Calculated properties

Within r2SCAN+rVV10, C36H34N2 (P-1) is found to have a hull distance of 148 meV/atom, an E_coh of 5.11 eV/atom and a calculated density of 1.26 g cm⁻³.
Ba7Sr5W4N16 (P21) was studied in r²SCAN, where its hull distance equals 0.0 meV/atom, its E_coh equals 5.30 eV/atom, its calculated density equals 6.09 g cm⁻³ and its ΔHf (incl. SOC) equals -1.177 eV/atom.
Within r²SCAN, Rh2Li6O7 (P-1) is found to have a hull distance of 23 meV/atom, an E_coh of 4.32 eV/atom and a calculated density of 4.26 g cm⁻³.
LuKO2 (R-3m) was studied in r²SCAN, where its hull distance equals 0.0 meV/atom, its E_coh equals 5.73 eV/atom and its calculated density equals 6.72 g cm⁻³.
Ta4FeNiO12 (Cmmm) was studied in r2SCAN+U, where its hull distance equals 1 meV/atom, its calculated density equals 8.28 g cm⁻³ and its ΔHf (incl. SOC) equals -2.827 eV/atom.
BeZnSi2N4 (I-4) was studied in r²SCAN, where its hull distance equals 51 meV/atom, its E_coh equals 5.35 eV/atom and its calculated density equals 4.18 g cm⁻³.
GaPbKTe3 (Cmcm) was studied in r2SCAN+rVV10, where its hull distance equals 39 meV/atom, its E_coh equals 3.11 eV/atom, its calculated density equals 5.59 g cm⁻³ and its ΔHf (incl. SOC) equals -0.646 eV/atom.
Rb4P2S6·6H2O (P2_1/c) was studied in r²SCAN, where its hull distance equals 6 meV/atom, its E_coh equals 3.50 eV/atom and its calculated density equals 2.41 g cm⁻³.
VSnAgO5 (C2/c) was studied in r²SCAN, where its hull distance equals 33 meV/atom, its E_coh equals 4.95 eV/atom, its calculated density equals 5.50 g cm⁻³ and its ΔHf (incl. SOC) equals -1.822 eV/atom.
Within r2SCAN+U, Ni2MgO4 (I4_1/a) is found to have a hull distance of 33 meV/atom and a calculated density of 4.92 g cm⁻³.
CdMgBaF6 (Imma) was studied in r²SCAN, where its hull distance equals 50 meV/atom, its E_coh equals 4.58 eV/atom and its calculated density equals 5.04 g cm⁻³.
GaCuI2Br2 (C2) was studied in r2SCAN+rVV10, where its hull distance equals 4 meV/atom, its E_coh equals 2.77 eV/atom, its calculated density equals 4.72 g cm⁻³ and its ΔHf (incl. SOC) equals -0.589 eV/atom.
CoNaK2F6 (Immm) was studied in r2SCAN+U, where its hull distance equals 0.0 meV/atom.
NdO4N (Pcca) was studied in r2SCAN+rVV10 (remark: 4f levels left out), where its hull distance equals 0.0 meV/atom and its calculated density equals 5.03 g cm⁻³.
KLiN2H4 (Pnma) was studied in r2SCAN+rVV10, where its hull distance equals 0.0 meV/atom, its E_coh equals 3.23 eV/atom and its calculated density equals 1.72 g cm⁻³.
CePbCs2Se4 (P2/m) was studied in r2SCAN+rVV10, where its hull distance equals 11 meV/atom, its E_coh equals 3.95 eV/atom, its calculated density equals 5.62 g cm⁻³ and its ΔHf (incl. SOC) equals -1.452 eV/atom.